{"compound": "double perovskite La₂MgO₆Ti", "method": "r2SCAN meta-GGA", "calculated Kane energy parameter of the lowest vertical band-to-band transition [eV]": 0.09}